Calculations on Ba5Sr4In4 in Cm with r2SCAN yield an energy above hull of 19 meV/atom, a cohesive energy of 2.47 eV/atom, a states at Fermi level of 0.76 per eV per atom, an unenhanced Sommerfeld coefficient of 23.4 mJ/(mol K²) and a density of 4.34 g/cm³.
Calculations on hexagonal Cr4AlGeC2 in P-6m2 with PBEsol+DMFT yield an electronic heat capacity coefficient γ of 21.168 mJ/(mol K²).
Calculations on monoclinic Ca2ScSbO6 in P2_1/c with r2SCAN yield a vibrational entropy (50 K) of 7 J/(mol K), a vibrational entropy (100 K) of 37 J/(mol K), a vibrational entropy (200 K) of 116 J/(mol K), a vibrational entropy (298 K) of 186 J/(mol K), a vibrational entropy (600 K) of 337 J/(mol K) and a vibrational entropy (1000 K) of 458 J/(mol K).
With r2SCAN, we obtain for monoclinic Tb2Cu(SO4)2(OH)4 in P2_1/c a vibrational entropy (50 K) of 25 J/(mol K), a vibrational entropy (100 K) of 90 J/(mol K), a vibrational entropy (200 K) of 223 J/(mol K), a vibrational entropy (298 K) of 336 J/(mol K), a vibrational entropy (600 K) of 598 J/(mol K) and a vibrational entropy (1000 K) of 827 J/(mol K).
Calculations on monoclinic TaTi2S2Se4 in Cm with PBEsol+DMFT yield an electronic heat capacity coefficient γ of 11.475 mJ/(mol K²).
With r2SCAN, we obtain for monoclinic Ba2Ag2Al in C2/c an energy above hull of 37 meV/atom, a cohesive energy of 2.93 eV/atom, a states at Fermi level of 0.59 per eV per atom, an unenhanced Sommerfeld coefficient of 7.00 mJ/(mol K²) and a density of 5.65 g/cm³.
Calculations on orthorhombic Sr4AlSn3 in Pmm2 with r2SCAN yield an energy above hull of 28 meV/atom, a cohesive energy of 3.25 eV/atom, a states at Fermi level of 0.27 per eV per atom, an unenhanced Sommerfeld coefficient of 5.20 mJ/(mol K²), a density of 4.41 g/cm³ and a formation energy with spin-orbit coupling of -0.683 eV/atom.
Calculations on Y4SiS3 in I4/mmm with r2SCAN yield an energy above hull of 0.0 meV/atom, a cohesive energy of 5.75 eV/atom, a states at Fermi level of 0.31 per eV per atom, an unenhanced Sommerfeld coefficient of 5.92 mJ/(mol K²) and a density of 4.49 g/cm³.
Calculations on Sr3Rh4Zn4 in I-43m with r2SCAN yield an energy above hull of 0.0 meV/atom, a cohesive energy of 3.44 eV/atom, a states at Fermi level of 0.09 per eV per atom, an unenhanced Sommerfeld coefficient of 2.4 mJ/(mol K²) and a density of 6.71 g/cm³.
With PET-MAD, harmonic, on a structure that the potential relaxed and DFT didn't, we obtain for monoclinic ordered Mg0.25Hg0.75O in C2 a ratio of the lowest phonon gap's upper edge to its lower (1 if there is no gap) by a learned potential of 1, a zero-point energy by a learned potential of 50.8 meV per atom and a vibrational entropy at 298 K by a learned potential of 59.0 J/(mol K).
Calculations on triclinic FrSbBrF3 in P-1 with r2SCAN yield a vibrational entropy (50 K) of 59.4 J/(mol K), a vibrational entropy (100 K) of 118.2 J/(mol K), a vibrational entropy (200 K) of 196.8 J/(mol K), a vibrational entropy (298 K) of 249.0 J/(mol K), a vibrational entropy (600 K) of 348.6 J/(mol K) and a vibrational entropy (1000 K) of 423.6 J/(mol K).
With r2SCAN, we obtain for hexagonal SrPt2Zn3 in P6/mmm an energy above hull of 0.0 meV/atom, a cohesive energy of 3.62 eV/atom, a states at Fermi level of 0.33 per eV per atom, an unenhanced Sommerfeld coefficient of 4.68 mJ/(mol K²), a density of 10.14 g/cm³ and a formation energy with spin-orbit coupling of -0.666 eV/atom.
Calculations on Mg3HfZr2N6 in C2/m with r2SCAN yield a vibrational entropy (50 K) of 8 J/(mol K), a vibrational entropy (100 K) of 40 J/(mol K), a vibrational entropy (200 K) of 126 J/(mol K), a vibrational entropy (298 K) of 208 J/(mol K), a vibrational entropy (600 K) of 386 J/(mol K) and a vibrational entropy (1000 K) of 533 J/(mol K).
With PBEsol+DMFT, we obtain for tetragonal Ni5SiAs in P4/mmm an electronic heat capacity coefficient γ of 11.116 mJ/(mol K²).
With r2SCAN+rVV10, we obtain for La0.5Ti0.5O1.75 glass (remark: a learned potential made the glass) a vibrational entropy at 300 K of 2.60 k_B per atom and a zero-point energy of 63.8 meV/atom.
With r2SCAN, quasi-harmonic to first order, at constant pressure, with the electrons' part, if any, we obtain for cubic Sr6ZrO8 in Fm-3m a heat capacity at constant pressure at 300 K by r2SCAN of 328 J/(mol K).